crystal	symmetry	case	theory	remark	result	experimental value
amorphous As40Si7Se32.3Te20.7	-	-	a learned potential	-	ρ<sub>mass</sub> 4.429 g/cc; atomic number density 31.810 atoms/nm³; mean coordination number ⟨r⟩ 2.560	-
tetragonal Nb<sub>7</sub>Ti	P4/mmm, #123	-	r2SCAN	-	mass per unit volume 8.115 g/cc; average nearest-neighbor distance ⟨d<sub>NN</sub>⟩ 2.847 angstrom; lattice constant a 4.655 angstrom; cell parameter along the c axis 6.593 angstrom; avg. NN distance at the Nb site (8 neighbors) 2.851 angstrom	-
hexagonal Ca<sub>3</sub>O<sub>2</sub>	P6<sub>3</sub>/mcm, #193	-	r2SCAN	-	mass per unit volume 2.71 g/cc; decomposition energy ΔE<sub>d</sub> (compound minus competing phases) 205 meV/atom; cohesive energy (E<sub>coh</sub>) 4.76 eV per atom; total DOS at the Fermi energy 0.38 per eV per atom	-
trigonal tricalcium dinitride	P-3m1, #164	-	r2SCAN	-	mass per unit volume 2.87 g/cc; decomposition energy ΔE<sub>d</sub> (compound minus competing phases) 87 meV/atom; cohesive energy (E<sub>coh</sub>) 4.03 eV per atom	Ca3N2 (Ia-3): density = 2.6 g/cm³ (298 K)
a-Hf<sub>0.6</sub>Zr<sub>0.18</sub>Si<sub>0.13</sub>Y<sub>0.09</sub>O<sub>1.96</sub>	-	-	r2SCAN+rVV10	a learned potential made the glass	mass density ρ<sub>m</sub> 7.433 g/cc; Young's modulus of elasticity 126.730 GPa; avg. CN of cations 6.094; avg. bond length 2.085 angstrom; per-atom formation energy -3.621 eV per atom	-
trigonal Al<sub>2</sub>Be<sub>3</sub>C<sub>3</sub>	P3m1, #156	-	r2SCAN	-	mass per unit volume 2.75 g/cc; decomposition energy ΔE<sub>d</sub> (compound minus competing phases) 56 meV/atom; cohesive energy (E<sub>coh</sub>) 5.38 eV per atom	-
tetragonal Rh<sub>5</sub>ZrHf<sub>4</sub>	P4/mmm, #123	-	r2SCAN	elastically unstable	mass per unit volume 12.6 g/cc	-
hexagonal dimagnesium stannide	P-62m, #189	-	r2SCAN	-	mass per unit volume 3.91 g/cc; decomposition energy ΔE<sub>d</sub> (compound minus competing phases) 79 meV/atom; cohesive energy (E<sub>coh</sub>) 2.41 eV per atom; total DOS at the Fermi energy 0.25 per eV per atom	Mg2Sn (Fm-3m): density = 3.53 g/cm³ (298 K)
tetragonal ScNdSb	I4/mmm, #139	-	r2SCAN+rVV10	-	mass per unit volume 6.32 g/cc	-
monoclinic Zn<sub>2</sub>CaSrTe<sub>2</sub>O<sub>10</sub>	C2, #5	-	HSE06	-	mass per unit volume 5.227 g/cc; average nearest-neighbor distance ⟨d<sub>NN</sub>⟩ 1.980 angstrom; lattice constant a 6.819 angstrom; b-axis lattice constant 9.303 angstrom; cell parameter along the c axis 7.447 angstrom; conventional unit cell angle β 115.0 °	-
cubic BaKAs	F-43m, #216	-	HSE06	-	mass per unit volume 3.504 g/cc; average nearest-neighbor distance ⟨d<sub>NN</sub>⟩ 3.382 angstrom; lattice constant a 7.811 angstrom; avg. NN distance at the As site (8 neighbors) 3.382 angstrom	-
tetragonal Ir<sub>5</sub>Sc<sub>2</sub>B<sub>3</sub>	P4/mbm, #127	NM calculation	r2SCAN	-	mass per unit volume 14.46 g/cc; cohesive energy (E<sub>coh</sub>) 6.95 eV per atom; total DOS at the Fermi energy 0.123 per eV per atom	-
orthorhombic AgC<sub>3</sub>N<sub>4</sub>H<sub>2</sub>	Pna2<sub>1</sub>, #33	-	r2SCAN	-	mass per unit volume 2.88 g/cc; decomposition energy ΔE<sub>d</sub> (compound minus competing phases) 355 meV/atom; cohesive energy (E<sub>coh</sub>) 4.70 eV per atom	-
skutterudite Ge<sub>3</sub>Ir<sub>2</sub>S<sub>3</sub>	-	-	r2SCAN+rVV10	-	mass per unit volume 8.09 g/cc; decomposition energy ΔE<sub>d</sub> (compound minus competing phases) -100 meV/atom; cohesive energy (E<sub>coh</sub>) 5.17 eV per atom	IrGe1.5S1.5 (alloy, skutterudite-type, ordered anions, R-3): density = 8.12 g/cm³ (298 K, X-ray density)
tetragonal CoAg<sub>5</sub>F<sub>8</sub>	I-4, #82	-	r2SCAN+U	-	mass per unit volume 6.82 g/cc	-
monoclinic ditantalum pentoxide	C2, #5	-	r2SCAN+rVV10	-	mass per unit volume 9.61 g/cc; decomposition energy ΔE<sub>d</sub> (compound minus competing phases) 401 meV/atom; cohesive energy (E<sub>coh</sub>) 7.15 eV per atom	Ta2O5 (rhombic): cohesive energy = 7.1745 eV per atom (0 K); Ta2O5 (tantite): density = 8.45 g/cm³ (calculated from X-ray cell)
La2ZrO5	Pnma	-	r2SCAN	-	mass per unit volume 5.65 g/cc; cohesive energy (E<sub>coh</sub>) 7.21 eV per atom	-
a-Te<sub>0.55</sub>Sb<sub>0.25</sub>Si<sub>0.2</sub>	-	-	a learned potential	-	ρ<sub>mass</sub> 5.031 g/cc; atomic number density 28.521 atoms/nm³; mean coordination number ⟨r⟩ 2.847	-
a-Sn<sub>0.51</sub>Ga<sub>0.49</sub>O<sub>1.75</sub>	-	-	r2SCAN+rVV10	a learned potential made the glass	mass density ρ<sub>m</sub> 6.072 g/cc; Young's modulus of elasticity 123.750 GPa; avg. CN of cations 5.300; avg. bond length 1.993 angstrom; per-atom formation energy -1.848 eV per atom	-
BaPd4F12	Im-3m	-	r2SCAN	-	mass per unit volume 4.63 g/cc	-
YSe2S	Cmcm	-	rev-vdW-DF2	-	mass per unit volume 5.28 g/cc; decomposition energy ΔE<sub>d</sub> (compound minus competing phases) -29 meV/atom; total DOS at the Fermi energy 0.17 per eV per atom	-
cubic perovskite CoCaH<sub>3</sub>	-	-	r2SCAN	-	mass per unit volume 3.87 g/cc; decomposition energy ΔE<sub>d</sub> (compound minus competing phases) 2 meV/atom; cohesive energy (E<sub>coh</sub>) 3.28 eV per atom	-
orthorhombic Al<sub>2</sub>Sr<sub>3</sub>	Cmmm, #65	-	r2SCAN	-	mass per unit volume 2.74 g/cc	-
orthorhombic Sc<sub>6</sub>BiSe<sub>4</sub>	Cmcm, #63	-	r2SCAN	-	mass per unit volume 5.52 g/cc; decomposition energy ΔE<sub>d</sub> (compound minus competing phases) 45 meV/atom; cohesive energy (E<sub>coh</sub>) 4.79 eV per atom; total DOS at the Fermi energy 0.72 per eV per atom	-